Calculated properties

- A15 PtTi3: DFT-PBEsol density of states within about 0.2 eV of the Fermi energy 1.230 states/eV per atom, VRH shear modulus G 64.59 GPa, E_Hill 172.3 GPa, C11 275.8 GPa, C12 120.8 GPa, C44 57.16 GPa